According to PBEsol, Hf$_{6}$CdBi$_{2}$ in No. 189 has a lowest optical phonon frequency at Γ (imaginary shown as negative) of 65.70 cm^-1.
At the LDA level, Sc$_{2}$AlTl in No. 225 shows a lowest optical phonon frequency at Γ (imaginary shown as negative) of 145.1 cm^-1.
At the PBEsol level, In$_{4}$GeSb$_{2}$Te in No. 121 shows a lowest optical phonon frequency at Γ (imaginary shown as negative) of 36.42 cm^-1.
At the HSE06 level, MgNb$_{2}$Ti in No. 123 shows a lowest optical phonon frequency at Γ (imaginary shown as negative) of 86.98 cm^-1.
At the PET-MAD-S 1.6 (machine-learned potential) level, BaZr$_{2}$As$_{2}$ in No. 139 shows a lowest optical phonon frequency at Γ (imaginary shown as negative) of 62.16 cm^-1.
According to MACE-MPA-0 (machine-learned potential), PbZn$_{2}$SeTe$_{2}$ in No. 8 has a lowest optical phonon frequency at Γ (imaginary shown as negative) of 20.68 cm^-1.
At the vdW-DF2 level, Sc$_{2}$RuAgC in No. 123 shows a lowest optical phonon frequency at Γ (imaginary shown as negative) of 83.25 cm^-1.
According to MACE-MPA-0+D3(BJ) (machine-learned potential), Ba$_{2}$GaNbO$_{6}$ in No. 225 has a lowest optical phonon frequency at Γ (imaginary shown as negative) of 127.0 cm^-1.
At the PBEsol level, WAs$_{2}$ in No. 181 shows a lowest optical phonon frequency at Γ (imaginary shown as negative) of -85.80 cm^-1.
At the SevenNet-0+D3(BJ) (machine-learned potential) level, ordered Sc$_{0.4}$Ga$_{0.2}$Al$_{0.4}$N in No. 160 shows a lowest optical phonon frequency at Γ (imaginary shown as negative) of 105.5 cm^-1.
At the PBEsol level, Lu$_{2}$NBi in No. 129 shows a lowest optical phonon frequency at Γ (imaginary shown as negative) of 46.82 cm^-1.
According to PBEsol, YSi$_{2}$TaSe$_{8}$ in No. 119 has a lowest optical phonon frequency at Γ (imaginary shown as negative) of -52.19 cm^-1.
At the PBEsol level, Cs$_{4}$RbCuO$_{2}$Te in No. 123 (using the Cs$_{4}$RbCuO$_{2}$Se cell parameters) shows a lowest optical phonon frequency at Γ (imaginary shown as negative) of 26.31 cm^-1.
At the PBEsol level, SnSSe in No. 109 (uniaxial strain ε = +1% along [110]) shows a lowest optical phonon frequency at Γ (imaginary shown as negative) of 49.05 cm^-1, an average lattice thermal conductivity at room temperature of 4.057 W/(m K), a 300 K lattice thermal conductivity (LTC) transverse to the c axis of 4.122 W/(m K), a lattice contribution to the c-axis thermal conductivity at room temperature of 3.928 W/(m K) and an isotropic average of the lattice thermal conductivity tensor at room temperature in the absence of isotopic disorder of 4.106 W/(m K).
At the r2SCAN level, NaBiHf$_{2}$O$_{6}$ in No. 146 (uniaxial strain ε = +3% along [11-20]) shows a lowest optical phonon frequency at Γ (imaginary shown as negative) of 87.36 cm^-1, a mean electronic dielectric constant ε$_{∞}$ of 4.599 and a n$_{avg}$ (long-wavelength limit, mean over directions) of 2.145.
According to PET-MAD-S 1.6+D3(BJ) (machine-learned potential), ordered Cd$_{0.75}$Zn$_{0.25}$Te in No. 160 has a lowest optical phonon frequency at Γ (imaginary shown as negative) of 22.53 cm^-1, an average lattice thermal conductivity at room temperature of 3.729 W/(m K), a 300 K lattice thermal conductivity (LTC) transverse to the c axis of 4.070 W/(m K), a lattice contribution to the c-axis thermal conductivity at room temperature of 3.047 W/(m K) and an isotropic average of the lattice thermal conductivity tensor at room temperature in the absence of isotopic disorder of 3.788 W/(m K).
At the rVV10 level, PbBrI in No. 166 (-1% (0001) biaxial strain) shows a lowest optical phonon frequency at Γ (imaginary shown as negative) of 18.34 cm^-1.
At the HISS level, AgCo2Al3 in P4/mmm shows a lowest optical phonon frequency at Γ (imaginary shown as negative) of 70.72 cm^-1.
According to r²SCAN+D4, K$_{3}$ClBr$_{2}$ in No. 164 has a lowest optical phonon frequency at Γ (imaginary shown as negative) of 60.38 cm^-1, a mean electronic dielectric constant ε$_{∞}$ of 2.399, a n$_{avg}$ (long-wavelength limit, mean over directions) of 1.549 and a Δn (n$_{e}$ − n$_{o}$) of -0.002.
At the HSE06+D3 level, 2H-WS$_{2}$ (+1.12% shear, axes [11-20] and [0001]) shows a lowest optical phonon frequency at Γ (imaginary shown as negative) of 20.98 cm^-1.
According to SevenNet-l3i5 (machine-learned potential), YTlGeBr$_{6}$ in No. 149 has a lowest optical phonon frequency at Γ (imaginary shown as negative) of 21.93 cm^-1.
At the GFN1-xTB (tight binding) level, In2Ga3AlP6 in P-4m2 shows a lowest optical phonon frequency at Γ (imaginary shown as negative) of 50.00 cm^-1.
At the HSE06 level, ordered Mg$_{0.25}$Cd$_{0.75}$S$_{0.75}$Se$_{0.25}$ in No. 156 shows a lowest optical phonon frequency at Γ (imaginary shown as negative) of 34.03 cm^-1.
According to PBEsol, LuScAl$_{4}$S$_{8}$ in No. 12 (using the LuScIn$_{4}$S$_{8}$ cell parameters) has a lowest optical phonon frequency at Γ (imaginary shown as negative) of 67.32 cm^-1.